DFT results

Formula	Symmetry	System	Theory	Remark	Result
AgMg$_2$AlSe$_4$	I-42m, #121	antisite Mg on the Ag sublattice (Mg$_{\mathrm{Ag}}$), at the chemical potential limit most favorable to the defect	r2SCAN+rVV10 with HSE06 band edges	-	formation energy in the +1 charge state with the Fermi level at the valence band maximum -1.09 eV; formation energy in the 0 charge state with the Fermi level at the valence band maximum 1.77 eV; formation energy in the -1 charge state with the Fermi level at the valence band maximum 5.25 eV
Mn$_3$Pt$_4$Au	Pmmm, #47	-	DFT (r2SCAN)	metallic, and in good metals electrons carry most of the heat	B/G 2.31; longitudinal acoustic velocity 4.34 km s⁻¹; transverse elastic wave velocity v$_t$ 2.27 km s⁻¹; Debye-averaged speed of sound 2.54 km s⁻¹; θ$_D$ 306 K; κ$_{ph}$,min 0.81 W m⁻¹ K⁻¹
double perovskite Sr$_2$ZnMoO$_6$	I4/m, #87	-	DFT (r2SCAN)	-	electric field gradient (EFG) V$_{zz}$ at strontium nuclei -4.48 ×10²¹ V/m²; EFG asymmetry parameter η at the Sr site 0.00; magnitude of e²qQ/h at the Sr site 33.0 MHz; highest-frequency Sr NQR line 5.50 MHz; electric field gradient (EFG) V$_{zz}$ at zinc nuclei 0.65 ×10²¹ V/m²; EFG asymmetry parameter η at the Zn site 0.00
Ba$_4$LaIr$_3$O$_{12}$	C2/m, #12	-	hybrid DFT (HSE06)	-	largest sphere-integrated Ir moment magnitude 0.62 μB; largest sphere-integrated O moment magnitude 0.15 μB
Al$_2$In$_2$NP$_2$As	Pm, #6	-	DFT (PBEsol)	-	incompressibility 82 GPa
Pd8CuAl2	C2/m	-	DFT (r2SCAN)	-	elastic stiffness constant C$_{46}$ 10.1 GPa
P$_2$O$_3$ (phosphorus(III) oxide)	P2$_1$, #4	layer: kind 2 of 2	hybrid DFT (HSE06)	-	calculated E$_g$ (monolayer) 4.93 eV
Lu$_3$Si$_5$/H-terminated diamond(111) metal-semiconductor junction	-	-	DFT (r2SCAN)	-	interface energy E$_{int}$ 0.24 J m⁻²
Ca$_2$Ag$_5$Au$_4$	Fmmm, #69	-	DFT (r2SCAN)	-	formation energy from the elements -0.32 eV/atom
CrRuRhGa	F-43m, #216	-	DFT (r2SCAN)	-	number of 3d electrons per chromium atom in filled states 4.8; occupied Cr 3d band centre relative to E$_F$ -2.42 eV; number of 4d electrons per ruthenium atom in filled states 7.4; occupied Ru 4d band centre relative to E$_F$ -2.78 eV; number of 4d electrons per rhodium atom in filled states 8.3; occupied Rh 4d band centre relative to E$_F$ -3.37 eV
Y$_4$PTeSe$_2$	P2/m, #10	-	r2SCAN+rVV10	-	resistivity × MFP, worst axis 35.2 ×10⁻¹⁶ Ω m²
Be$_7$HgPo$_8$	C2, #5	-	DFT (r2SCAN)	-	incompressibility 48 GPa
trigonal beryllium fluoride (10-11) on tetragonal krypton difluoride (211)	-	-	r2SCAN+rVV10	-	W$_{sep}$ 0.357 J m⁻²; closest atomic contact across the interface 1.63 Å; interface dipole Δ 1.91 eV
Sc2MnAuC	P4/mmm	at 6 GPa	DFT (r2SCAN)	not the ground state	lowest optical-branch frequency at the BZ center (negative for an imaginary mode) 83.29 1/cm
C$_{12}$H$_{32}$S$_2$Si$_4$	P-1, #2	-	r2SCAN+rVV10	-	calculated band gap 4.04 eV
Ag$_2$InAlTe$_4$	P222$_1$, #17	-	DFT (r2SCAN)	-	formation energy from the elements -0.40 eV/atom